Calculated properties

Compound & Symmetry & System & Functional & Remark & Result \\
\hline
Pm-3m PdCu3(110) on Fm-3m PbSe(110) & - & - & r2SCAN+rVV10 & - & d_min (film–substrate) 2.41 Å \\
LaPdAgZn & R3m & - & r2SCAN & - & ε2^inter(3 eV) 9.6; ε2^inter(5 eV) 5.5 \\
titanium(III) phosphide & P6̄m2 & - & r2SCAN & - & lowest Γ-point phonon frequency excluding acoustic modes (imaginary reported as negative) 315.8 1/cm \\
Fe₂GeO₅ & Cmcm & - & r2SCAN+U shifted to the HSE06 gap & - & direct absorption onset at α = 1 μm⁻¹ 3.81 eV; calculated E_onset − Eg 0.19 eV; direct absorption onset at α = 10 μm⁻¹ 4.07 eV; direct absorption coefficient at 589 nm 0.00 per μm; ideal PCE at 0.5 μm absorber thickness (direct transitions only) 0.3 % \\
ZnHfRuO6 & P6322 & - & r2SCAN & - & calculated bandgap 0.00 eV \\
Ba₆SrZr(BO₃)₆ & R3̄ & point defect Va_B & HSE06 & - & (−/3−) transition level above the valence band 2.99 eV; (−/3−) transition level below the conduction band 2.89 eV \\
cupric hydrogen phosphate & R3̄ & absolute temperature 300 K & r2SCAN & - & size of cubic forces relative to harmonic forces in per cent for classical thermal motion 15 \\
Ag₃Au₃Sn₂ & Pmn2₁ & superlattice with 2/2 periodicity & v2-sregTM & doubtful & density of states N(E) averaged over approximately EF ± 0.4 eV 0.277 states/eV per atom \\